HfTiVS6 in P3m1; HSE12s; magnetic moment 0.11 μB/atom
cubic InAs (110) grown on rock-salt NaI (100); r²SCAN+rVV10 with HSE06 band edges; valence band offset ΔE_v (positive if lower in the substrate) 1.56 eV; conduction band offset ΔE_c (positive if lower in the substrate) -2.61 eV
Zr2Pt9Bi in P4/mmm; r²SCAN; formation energy per atom -0.74 eV/atom
ZnSb2O4 in P42/mbc, Ni on Zn's site; r²SCAN with HSE06 band edges; number of unpaired electrons (q = +1) 1; number of unpaired electrons (q = 0) 2
SnGeSc4Te8 in R3m; DFT-LDA; directionally averaged hole effective mass (harmonic mean) 0.754 m0
Sr3SnCl8 in Pm; r²SCAN+rVV10; magnetic moment 0.00 μB/atom
VRh4Zn3 in R-3m; r²SCAN; product of resistivity and electron mean free path along the least favourable axis 27.0 ×10⁻¹⁶ Ω m²
Ag3MoCl7 in Cm; r²SCAN+U+rVV10; V/N 25.2 Å3/atom
Fm-3m Pt(111) on R-3c TeO3(0001); r²SCAN+rVV10 (remark: this method failed a lab check: work of separation); work of separation W_sep 2.40 J/m2
LiSr3SbO6 in R-3c, holes; HSE06 with spin–orbit coupling; maximum S²σ/τ at 300 K 15 ×10¹⁰ W/(m K² s); maximum S²σ/τ at 600 K 26 ×10¹⁰ W/(m K² s); maximum S²σ/τ at 900 K 29 ×10¹⁰ W/(m K² s)
ErPtGe in Pnma; r²SCAN; bulk modulus 138 GPa
HfTiRh2 in Cmcm; r²SCAN; CIE 1976 lightness 75; a* value 1; b* coordinate in CIELAB colour space 6; C*_ab 6